DFT results

r2SCAN gives tetragonal Pd₄Ti₃Sb₄ (I4̄2m) a volume of the unit cell (22 atoms) of 465.3 Å³. r2SCAN+rVV10 predicts that CdBe3Se4 (I-42m) has a volume of the unit cell (16 atoms) of 312.8 Å³. r2SCAN gives rhombohedral Ta₂Ir₂Sr₃NaO₁₂ (R3̄) a volume of the unit cell (hexagonal axes) of 1487 Å³ and a number of atoms in the cell of 120. GFN1-xTB (tight binding) gives rhombohedral SbGa₄As₅ (R3m) a volume of the unit cell (hexagonal axes) of 752.0 Å³ and a number of formula units Z of 3. r2SCAN gives tetragonal ReRbO₄ (I4₁/a) a volume of the unit cell (24 atoms) of 451.0 Å³. SevenNet-l3i5+D3(BJ) (machine-learned potential) gives alpha-As₂Te₃ a volume of the unit cell (Z = 4) of 549.5 Å³. PET-OMAD-S (machine-learned potential) predicts that tetragonal Au₂IrHf (P4/mmm) has a volume of the unit cell of 66.16 Å³ and a number of atoms in the cell of 4. r2SCAN+rVV10 predicts that Li7N2Br (R-3m) has a volume of the unit cell (hexagonal axes) of 372.3 Å³ and a number of atoms in the cell of 30. HSE06+D3 gives rhombohedral Bi₂SeS₂ (R3̄m) a volume of the unit cell (hexagonal axes, Z = 3) of 386.8 Å³. r2SCAN gives tetragonal Sn₂CoFeLa₆ (I4mm) a volume of the unit cell of 582.0 Å³ and a number of atoms in the cell of 20. vdW-DF-cx predicts that orthorhombic AuKH₂ (Immm) has a volume of the unit cell of 292.2 Å³, a number of atoms in the cell of 16 and a volume per atom of 18.26 Å³. PBEsol gives A15 GaMo₃ (Pm3̄n) a volume of the unit cell (8 atoms) of 119.3 Å³.